Calculated properties

triclinic C5H8ClN5O6 [No. 2]
functional: hybrid DFT (HSE06)
computed energy gap: 3.65 eV

rhombohedral Ta2V3Ge [No. 166]
functional: hybrid DFT (HSE06)
computed energy gap: 0.00 eV

monoclinic Sb3AsTe6 [No. 8]
functional: hybrid DFT (HSE06)
computed energy gap: 0.57 eV

rhombohedral Rb3La3PuO8 [No. 166]
functional: hybrid DFT (HSE06)
computed energy gap: 3.12 eV